With r2SCAN+rVV10 shifted to the HSE06 gap, we obtain for orthorhombic ReSnO4Cl [Pmn2_1, #31] a n_a(589 nm) of 2.34, a refractive index n_b at 589 nm of 2.33 and a n_c(589 nm) of 2.22. Calculations on monoclinic TcNa3KO5 [C2/m, #12] with r2SCAN shifted to the HSE06 gap yield a refractive index n_b at 589 nm of 1.75, a n(589 nm) nearly ⊥ ab of 1.85 and an index of refraction at 589 nm along a principal axis tilted 3° from a of 2.06. Calculations on Ho2Ge2O7 [P41212] with r2SCAN shifted to the HSE06 gap yield a RI at 589 nm (polarization ⊥ c) of 1.85 and a n_c(589 nm) of 1.83. Calculations on orthorhombic LiZnPO4·H2O [Pca2_1, #29] with r2SCAN shifted to the HSE06 gap yield a n_a(589 nm) of 1.57, a refractive index n_b at 589 nm of 1.58 and a n_c(589 nm) of 1.57. Calculations on triclinic C21H14F2O2 [P-1, #2] with r2SCAN+rVV10 shifted to the HSE06 gap yield a principal index of refraction at λ = 589 nm with vibration direction 47° from c of 1.65, an index of refraction at 589 nm along a principal axis tilted 51° from a of 1.88 and a principal index of refraction at λ = 589 nm with vibration direction 43° from c of 2.33. With r2SCAN+rVV10 shifted to the HSE06 gap, we obtain for triclinic C10H13NO4 [P-1, #2] an index of refraction at 589 nm along a principal axis tilted 45° from a of 1.53, a RI at 589 nm (other vibration direction at 45° to the a-axis) of 1.76 and a principal index of refraction at λ = 589 nm with vibration direction 32° from c of 1.83. With r2SCAN+rVV10 shifted to the HSE06 gap, we obtain for monoclinic TbLa2Cs3S6 [C2/m, #12] a refractive index along c* at a wavelength of 589 nm of 2.19, a refractive index n_b at 589 nm of 2.28 and a n_a(589 nm) of 2.28. Calculations on rhombohedral CrAt3 [R-3, #148] with r2SCAN+rVV10 shifted to the HSE06 gap yield a RI at 589 nm (polarization ⊥ c) of 3.15 and a n_c(589 nm) of 2.84. With r2SCAN+rVV10 shifted to the HSE06 gap, we obtain for monoclinic PuCe2Rb3S6 [C2/m, #12] a n(589 nm) nearly ⊥ ab of 1.98, an index of refraction at 589 nm along a principal axis tilted 3° from a of 2.12 and a refractive index n_b at 589 nm of 2.14. Calculations on orthorhombic K5I4Cl [Immm, #71] with r2SCAN+rVV10 shifted to the HSE06 gap yield a n_a(589 nm) of 1.73, a refractive index n_b at 589 nm of 1.73 and a n_c(589 nm) of 1.74. Calculations on C22H46N6S2 [P-1] with r2SCAN+rVV10 shifted to the HSE06 gap yield a RI at 589 nm (vibration direction 54° from b) of 1.62, a principal index of refraction at λ = 589 nm with vibration direction 47° from c of 1.71 and a RI at 589 nm (vibration direction 36° from b) of 1.75. Calculations on orthorhombic CrSCl [Pmmn, #59] with r2SCAN+rVV10 shifted to the HSE06 gap yield a n_a(589 nm) of 2.73, a refractive index n_b at 589 nm of 4.29 and a n_c(589 nm) of 2.47. Calculations on triclinic TiCuF6 [P-1, #2] with r2SCAN shifted to the HSE06 gap yield a refractive index at 589 nm nearly normal to the bc plane of 1.56, a principal index of refraction at λ = 589 nm with vibration direction 12° from c of 1.58 and a RI at 589 nm (vibration direction 38° from b) of 1.61. With r2SCAN shifted to the HSE06 gap, we obtain for tetragonal AlInZnS4 [I-4, #82] a RI at 589 nm (polarization ⊥ c) of 2.36 and a n_c(589 nm) of 2.35. With r2SCAN shifted to the HSE06 gap, we obtain for monoclinic AcCO [C2/m, #12] a refractive index n_b at 589 nm of 1.97, an index of refraction at 589 nm along a principal axis tilted 29° from a of 1.98 and a principal index of refraction at λ = 589 nm with vibration direction 24° from c of 2.15. With r2SCAN+rVV10 shifted to the HSE06 gap, we obtain for K2HgCdBr6 [R3] a RI at 589 nm (polarization ⊥ c) of 2.18 and a n_c(589 nm) of 2.22. Calculations on tetragonal CsSb4F13 [I-4, #82] with r2SCAN shifted to the HSE06 gap yield a RI at 589 nm (polarization ⊥ c) of 1.64 and a n_c(589 nm) of 1.67. With r2SCAN+rVV10 shifted to the HSE06 gap, we obtain for trigonal HoNdGeCl2 [P3m1, #156] a RI at 589 nm (polarization ⊥ c) of 1.80 and a n_c(589 nm) of 3.16. Calculations on monoclinic BeErRbF6 [P2_1/m, #11] with r2SCAN shifted to the HSE06 gap yield an index of refraction at 589 nm along a principal axis tilted 53° from a of 1.46, a principal index of refraction at λ = 589 nm with vibration direction 29° from c of 1.46 and a refractive index n_b at 589 nm of 1.47. With r2SCAN shifted to the HSE06 gap + spin-orbit coupling, we obtain for tetragonal Cs2PoBr2Cl4 [I4/mmm, #139] a RI at 589 nm (polarization ⊥ c) of 2.12 and a n_c(589 nm) of 2.38. With r2SCAN shifted to the HSE06 gap, we obtain for CrVO4-type InPO4 a n_a(589 nm) of 1.70, a refractive index n_b at 589 nm of 1.72 and a n_c(589 nm) of 1.74. Measurements on it find a refractive index of 1.618 (orthorhombic, middle principal value) and a refractive index of 1.623 (orthorhombic, greatest principal value). With r2SCAN shifted to the HSE06 gap, we obtain for monoclinic KCOF3 [P2_1/c, #14] a n(589 nm) nearly ⊥ ab of 1.41, a refractive index n_b at 589 nm of 1.42 and an index of refraction at 589 nm along a principal axis tilted 5° from a of 1.44. Calculations on rhombohedral Cu2Ti3NbP6O24 [R3, #146] with r2SCAN+U shifted to the HSE06 gap yield a RI at 589 nm (polarization ⊥ c) of 1.81 and a n_c(589 nm) of 1.32. Calculations on monoclinic C4H6O3S2 [P2_1/c, #14] with r2SCAN+rVV10 shifted to the HSE06 gap yield a principal index of refraction at λ = 589 nm with vibration direction 38° from c of 1.65, an index of refraction at 589 nm along a principal axis tilted 35° from a of 1.86 and a refractive index n_b at 589 nm of 1.93.